- NaLiO (space group Cmmm): GGA-PBEsol cell volume V (Z = 4) 151.0 Å³